Crystal, Space group, Case, Functional, Result
tetragonal AlGaSrSe4, P4/nbm, at 300 K, r2SCAN+rVV10, median group velocity vg of the heat carriers in the direction of maximum thermal conductivity 1.7 km s⁻¹; median lifetime of heat-carrying phonons along the direction of highest thermal conductivity 12 ps
orthorhombic TmSeO3Cl, Pnma, at 600 K, r2SCAN, median group velocity vg of the heat carriers in the direction of maximum thermal conductivity 2.1 km s⁻¹; median lifetime of heat-carrying phonons along the direction of highest thermal conductivity 2.5 ps
rhombohedral germanium monoarsenide, R3m, at 300 K, r2SCAN+rVV10, median velocity of phonons carrying heat along the worst-conducting direction 1.2 km s⁻¹; κ-weighted median phonon lifetime for transport along the least conductive direction 150 ps
orthorhombic MnCuYTe3, Cmcm, at 300 K, r2SCAN+rVV10, median velocity of phonons carrying heat along the worst-conducting direction 1.2 km s⁻¹; κ-weighted median phonon lifetime for transport along the least conductive direction 62 ps
hexagonal ordered W0.25Mo0.75S2, P-6m2, at 600 K, r2SCAN+rVV10, median velocity of phonons carrying heat along the worst-conducting direction 1.6 km s⁻¹; κ-weighted median phonon lifetime for transport along the least conductive direction 50 ps
rhombohedral In2C3N6, R-3c, at 600 K, r2SCAN, median group velocity vg of the heat carriers 2.6 km s⁻¹
RhF4, Fdd2, at 300 K, r2SCAN, median velocity of phonons carrying heat along the worst-conducting direction 1.5 km s⁻¹; κ-weighted median phonon lifetime for transport along the least conductive direction 18 ps
triclinic AuCoF6, P-1, at 300 K, r2SCAN+U+rVV10, median velocity of phonons carrying heat along the worst-conducting direction 1.8 km s⁻¹; κ-weighted median phonon lifetime for transport along the least conductive direction 7.6 ps